Calculated properties

According to DFT-r2SCAN, SrLaC$_4$ (space group No. 12) has an Im ε$_{inter}$ at ħω = 0.5 eV of 2.9, an Im ε$_{inter}$ at ħω = 0.75 eV of 19, an Im ε$_{inter}$ at ħω = 1 eV of 6.2, an Im ε$_{inter}$ at ħω = 1.25 eV of 2.4, an Im ε$_{inter}$ at ħω = 1.5 eV of 1.2 and an Im ε$_{inter}$ at ħω = 2 eV of 0.40. At the DFT-r2SCAN level, Y$_3$Ru$_2$Hg (space group No. 123) shows an Im ε$_{inter}$ at ħω = 0.5 eV of 49, an Im ε$_{inter}$ at ħω = 0.75 eV of 23, an Im ε$_{inter}$ at ħω = 1 eV of 24, an Im ε$_{inter}$ at ħω = 1.25 eV of 18, an Im ε$_{inter}$ at ħω = 1.5 eV of 16 and an Im ε$_{inter}$ at ħω = 2 eV of 15. At the DFT-r2SCAN level, Ba$_2$RhZn$_6$ (space group No. 164) shows an Im ε$_{inter}$ at ħω = 0.5 eV of 61, an Im ε$_{inter}$ at ħω = 0.75 eV of 40, an Im ε$_{inter}$ at ħω = 1 eV of 24, an Im ε$_{inter}$ at ħω = 1.25 eV of 19, an Im ε$_{inter}$ at ħω = 1.5 eV of 17 and an Im ε$_{inter}$ at ħω = 2 eV of 13. At the r2SCAN+rVV10 level, Tl4TeSe5 (space group I4/m) shows an Im ε$_{inter}$ at ħω = 0.5 eV of 65, an Im ε$_{inter}$ at ħω = 0.75 eV of 27, an Im ε$_{inter}$ at ħω = 1 eV of 19, an Im ε$_{inter}$ at ħω = 1.25 eV of 16, an Im ε$_{inter}$ at ħω = 1.5 eV of 27 and an Im ε$_{inter}$ at ħω = 2 eV of 27. At the DFT-r2SCAN level, Mg$_3$PdAg$_2$ (space group No. 164) shows an Im ε$_{inter}$ at ħω = 0.5 eV of 30, an Im ε$_{inter}$ at ħω = 0.75 eV of 25, an Im ε$_{inter}$ at ħω = 1 eV of 8.0, an Im ε$_{inter}$ at ħω = 1.25 eV of 4.3, an Im ε$_{inter}$ at ħω = 1.5 eV of 3.3 and an Im ε$_{inter}$ at ħω = 2 eV of 6.2. At the DFT-r2SCAN level, Sc$_6$C$_2$NSe$_3$ (space group No. 12) shows an Im ε$_{inter}$ at ħω = 3 eV of 7.3 and an Im ε$_{inter}$ at ħω = 5 eV of 9.4. At the DFT-r2SCAN level, Y$_2$Al$_3$Sn$_4$ (space group No. 64) shows an Im ε$_{inter}$ at ħω = 3 eV of 20 and an Im ε$_{inter}$ at ħω = 5 eV of 6.0. According to DFT-r2SCAN, Ba2Au7Sn (space group P-4m2) has an Im ε$_{inter}$ at ħω = 3 eV of 7.6 and an Im ε$_{inter}$ at ħω = 5 eV of 6.1. At the DFT-r2SCAN level, Ca2MgZn3In4 (space group P-4m2) shows an Im ε$_{inter}$ at ħω = 3 eV of 15 and an Im ε$_{inter}$ at ħω = 5 eV of 3.9. At the DFT-r2SCAN level, YPd$_3$Au$_4$ (space group No. 139) shows an Im ε$_{inter}$ at ħω = 0.5 eV of 96, an Im ε$_{inter}$ at ħω = 0.75 eV of 56, an Im ε$_{inter}$ at ħω = 1 eV of 26, an Im ε$_{inter}$ at ħω = 1.25 eV of 24, an Im ε$_{inter}$ at ħω = 1.5 eV of 20 and an Im ε$_{inter}$ at ħω = 2 eV of 18. At the DFT-r2SCAN level, Ca2AuGa5 (space group Cmcm) shows an Im ε$_{inter}$ at ħω = 0.5 eV of 50, an Im ε$_{inter}$ at ħω = 0.75 eV of 53, an Im ε$_{inter}$ at ħω = 1 eV of 53, an Im ε$_{inter}$ at ħω = 1.25 eV of 34, an Im ε$_{inter}$ at ħω = 1.5 eV of 32 and an Im ε$_{inter}$ at ħω = 2 eV of 26. At the DFT-r2SCAN level, ordered SrCuSb$_{0.5}$P$_{0.5}$ (space group No. 187) shows an Im ε$_{inter}$ at ħω = 0.5 eV of 0.16, an Im ε$_{inter}$ at ħω = 0.75 eV of 0.13, an Im ε$_{inter}$ at ħω = 1 eV of 0.28, an Im ε$_{inter}$ at ħω = 1.25 eV of 0.41, an Im ε$_{inter}$ at ħω = 1.5 eV of 1.6 and an Im ε$_{inter}$ at ħω = 2 eV of 14.